Calculated properties

Formula & Symmetry & Functional & Result \\
\hline
Ta2WMo & F-43m & AM05 & unit cell volume (16 atoms) 262.1 Å³ \\
WSeO6 & P312, No. 149 & DFT (PBEsol) & unit-cell volume 81.68 Å³; number of atoms in the cell 8; volume per atom 10.21 Å³ \\
CuZn2AlTe4 & Ama2 & r2SCAN meta-GGA & unit cell volume 896.7 Å³; number of atoms in the cell 32 \\
Sc4Sb2O & I4/mmm, No. 139 & DFT (PBE) & conventional cell volume (Z = 2) 283.1 Å³ \\
YMnTe3 & P2/m, No. 10 & HSE06+D3 & conventional cell volume 306.1 Å³; number of atoms in the cell 10 \\
defect chalcopyrite ZnAl2Se4 & - & DFT (PBEsol) & unit-cell volume 330.0 Å³; number of atoms in the cell 14 \\
CdPt5P & P4/mmm & HSE06 hybrid DFT & volume of the conventional unit cell 109.2 Å³; number of formula units Z 1; volume per atom 15.60 Å³ \\
Ta3WB4 & P-1, No. 2 & r2SCAN meta-GGA & volume of the unit cell (Z = 2) 176.1 Å³; volume per atom 11.01 Å³ \\
TiAgInSn & Pmmm, No. 47 & PET-OMAD-S (machine-learned potential) & unit cell volume 76.10 Å³; number of atoms in the cell 4; volume per atom 19.03 Å³ \\
ZnSc2S2Se2 & Cmm2, No. 35 & DFT (PBE) & conventional cell volume (14 atoms) 373.3 Å³ \\
CClN & P4/nmm, No. 129 & HSE06+D3 & cell volume 134.5 Å³; number of atoms in the cell 6 \\
AlRh3Ir8V12O48 & C2/m, No. 12 & r2SCAN+U & volume of the conventional unit cell (144 atoms) 1745 Å³ \\
Y2IrAgC & P4/mmm, No. 123 & r2SCAN meta-GGA & volume of the unit cell 96.86 Å³; number of atoms in the cell 5 \\
Na3Li(SO4)2·6H2O & R3c, No. 161 & MS2 & unit cell volume (hexagonal axes, Z = 6) 1847 Å³ \\
PbZrNBi & P3m1, No. 156 & PET-OMAD-S (machine-learned potential) & unit cell volume 96.33 Å³; number of atoms in the cell 4 \\
K2BaCrAs2 & C2/m & r2SCAN meta-GGA & unit-cell volume 777.1 Å³; number of formula units Z 4 \\